Task: estimate the r²SCAN result for Ta2Ni2Pt (P4/mbm).
Answer: energy above hull 23 meV/atom, cohesive energy 6.63 eV/atom, states at Fermi level 0.58 per eV per atom, unenhanced Sommerfeld coefficient 6.90 mJ/(mol K²), density 15.71 g/cm³ and formation energy with spin-orbit coupling -0.457 eV/atom

Q: What does r2SCAN+rVV10 give for ordered TlTe0.5S1.5 (Pnma)?
A: The isochoric heat capacity (50 K) is 38.1 J/(mol K), the isochoric heat capacity (100 K) is 55.5 J/(mol K), the isochoric heat capacity (200 K) is 67.8 J/(mol K), the isochoric heat capacity (298 K) is 71.4 J/(mol K), the isochoric heat capacity (600 K) is 73.8 J/(mol K) and the isochoric heat capacity (1000 K) is 74.4 J/(mol K).

Q: What does a learned potential, harmonic, on a structure that the potential relaxed and DFT didn't give for Ni2Be5Ge (R-3m)?
A: The ratio of the lowest phonon gap's upper edge to its lower (1 if there is no gap) by a learned potential is 1.07, the zero-point energy by a learned potential is 60.6 meV per atom and the vibrational entropy at 298 K by a learned potential is 165.6 J/(mol K).

Task: estimate the r²SCAN result for Sc6Fe2Bi (Immm).
Answer: energy above hull 73 meV/atom, cohesive energy 4.18 eV/atom, states at Fermi level 0.63 per eV per atom, unenhanced Sommerfeld coefficient 13.50 mJ/(mol K²), density 5.09 g/cm³ and formation energy with spin-orbit coupling -0.190 eV/atom

Q: What does r2SCAN, harmonic give for Zr5Sb4 (P6_3/mcm)?
A: The ratio of the lowest phonon gap's upper edge to its lower (1 if there is no gap) by r2SCAN is 1, the zero-point energy by r2SCAN is 25.9 meV per atom and the vibrational entropy at 298 K by r2SCAN is 333.9 J/(mol K).

Q: What does r2SCAN+rVV10 give for AgAuAl2Te4 (I-4)?
A: The isochoric heat capacity (50 K) is 91.2 J/(mol K), the isochoric heat capacity (100 K) is 140.0 J/(mol K), the isochoric heat capacity (200 K) is 177.6 J/(mol K), the isochoric heat capacity (298 K) is 188.8 J/(mol K), the isochoric heat capacity (600 K) is 196.8 J/(mol K) and the isochoric heat capacity (1000 K) is 198.4 J/(mol K).

Q: What does r²SCAN give for YZn13 (Fm-3c)?
A: The energy above hull is 11 meV/atom, the cohesive energy is 1.85 eV/atom, the states at Fermi level is 0.25 per eV per atom, the unenhanced Sommerfeld coefficient is 8.3 mJ/(mol K²) and the density is 7.29 g/cm³.

Q: What does self-consistent phonons (a learned potential corrected by r2SCAN+rVV10, on DFT's structure as the potential relaxed it when warm) give for Si2ON2 (Cmc21) (temperature: 300)?
A: The vibrational free energy at 300 K by SCPH in a potential corrected to r2SCAN is 100.9 meV per atom, the vibrational entropy at 300 K by SCPH in a potential corrected to r2SCAN is 50.5 J/(mol K), the temperature from which it is stable by SCPH in a potential corrected to r2SCAN is 0.0 K and the anharmonicity σ, without zero-point motion, at 300 K by SCPH in a potential corrected to r2SCAN is 0.13.
Experimentally, it has a standard entropy of 45.35 J/(mol K) (sinoite, 298.15 K).

Task: estimate the r²SCAN result for Sc3Ru3Ge2P (P-62m).
Answer: energy above hull 13 meV/atom, cohesive energy 5.67 eV/atom, states at Fermi level 0.40 per eV per atom, unenhanced Sommerfeld coefficient 8.46 mJ/(mol K²) and density 7.23 g/cm³

Q: What does PBEsol, quasi-harmonic to first order, at constant pressure, with the electrons' part, if any give for Ti6O11 (C2/m)?
A: The heat capacity at constant pressure at 300 K by PBEsol is 332 J/(mol K).

Task: estimate the r²SCAN result for LaMg3Ag (Pnma).
Answer: energy above hull 47 meV/atom, cohesive energy 2.54 eV/atom, states at Fermi level 0.67 per eV per atom, unenhanced Sommerfeld coefficient 7.85 mJ/(mol K²) and density 4.20 g/cm³

Q: What does r²SCAN give for LiZr3Ir4 (I4/mmm)?
A: The energy above hull is 31 meV/atom, the cohesive energy is 6.70 eV/atom, the states at Fermi level is 0.34 per eV per atom, the unenhanced Sommerfeld coefficient is 6.32 mJ/(mol K²), the density is 13.09 g/cm³ and the formation energy with spin-orbit coupling is -0.792 eV/atom.

Q: What does r²SCAN give for L12 VPt3?
A: The specific heat at 300 K is 0.157 J/(g K) and the electrons part of heat capacity is 2.8 J/(mol K).

Task: estimate the r2SCAN+rVV10 result for Hg2ZnTe3 (Cc).
Answer: vibrational entropy (50 K) 76.2 J/(mol K), vibrational entropy (100 K) 148.2 J/(mol K), vibrational entropy (200 K) 241.2 J/(mol K), vibrational entropy (298 K) 298.8 J/(mol K), vibrational entropy (600 K) 402.0 J/(mol K) and vibrational entropy (1000 K) 478.2 J/(mol K)

Q: What does PET-OMAD-S (machine-learned potential) give for ScYN2 (P-3m1)?
A: The lowest optical phonon at the zone centre (negative if imaginary) is 93.27 cm⁻¹, the mean linear thermal expansion coefficient at 300 K is 9.474 10⁻⁶/K, the mean Grüneisen parameter at 300 K is 1.941, the heat capacity at constant pressure at 300 K is 81.64 J/(mol K) and the entropy at 298.15 K is 77.76 J/(mol K).

Q: What does r²SCAN give for Mn4RhS8 (C2/m)?
A: The vibrational entropy (50 K) is 21 J/(mol K), the vibrational entropy (100 K) is 87 J/(mol K), the vibrational entropy (200 K) is 230 J/(mol K), the vibrational entropy (298 K) is 339 J/(mol K), the vibrational entropy (600 K) is 554 J/(mol K) and the vibrational entropy (1000 K) is 716 J/(mol K).

Task: estimate the r²SCAN result for Zr2TiO6 (P4_2/mnm).
Answer: isochoric heat capacity (50 K) 21.6 J/(mol K), isochoric heat capacity (100 K) 65.7 J/(mol K), isochoric heat capacity (200 K) 135.9 J/(mol K), isochoric heat capacity (298 K) 172.8 J/(mol K), isochoric heat capacity (600 K) 208.8 J/(mol K) and isochoric heat capacity (1000 K) 218.7 J/(mol K)

Task: estimate the r2SCAN+rVV10 result for Se2F (P1).
Answer: isochoric heat capacity (50 K) 27.3 J/(mol K), isochoric heat capacity (100 K) 46.5 J/(mol K), isochoric heat capacity (200 K) 63.0 J/(mol K), isochoric heat capacity (298 K) 68.7 J/(mol K), isochoric heat capacity (600 K) 73.2 J/(mol K) and isochoric heat capacity (1000 K) 74.1 J/(mol K)

Task: estimate the r²SCAN result for Co3Ni2Ir3 (C2/m).
Answer: energy above hull 84 meV/atom, cohesive energy 5.54 eV/atom, states at Fermi level 1.13 per eV per atom, unenhanced Sommerfeld coefficient 21.28 mJ/(mol K²), density 14.7 g/cm³ and formation energy with spin-orbit coupling 0.060 eV/atom

Q: What does r²SCAN give for W2C (Pbcn)?
A: The specific heat at 300 K is 0.160 J/(g K) and the electrons part of heat capacity is 0.9 J/(mol K).

Task: estimate the r2SCAN+rVV10 result for Gd2AsCl2 (P-3m1).
Answer: energy above hull 0.0 meV/atom, cohesive energy 5.04 eV/atom, states at Fermi level 0.30 per eV per atom, unenhanced Sommerfeld coefficient 3.55 mJ/(mol K²) and density 5.84 g/cm³

Q: What does PBEsol+DMFT give for WMo2CrN4(11-20) (P-6m2) (4.2 Å thick film)?
A: The electronic heat capacity coefficient γ is 15.464 mJ/(mol K²).

Task: estimate the r²SCAN result for Ti3GaC (Pmmm).
Answer: energy above hull 112 meV/atom, cohesive energy 5.55 eV/atom, states at Fermi level 0.54 per eV per atom, unenhanced Sommerfeld coefficient 6.40 mJ/(mol K²) and density 5.21 g/cm³

Q: What does r²SCAN give for Ga3Al5 (Fmmm)?
A: The energy above hull is 76 meV/atom, the cohesive energy is 3.23 eV/atom, the states at Fermi level is 0.39 per eV per atom, the unenhanced Sommerfeld coefficient is 7.28 mJ/(mol K²) and the density is 4.37 g/cm³.